Simulation summary

| Crystal | Symmetry | Theory | Minimum vertical separation between the two lowest conduction bands near the CBM (HSE06, up to 5 eV) [eV] |
|---|---|---|---|
| AuAlTe2 | I-42d | HSE | 1.07 |
| Zn5In2Te8 | I-4m2 | HSE | 0.02 |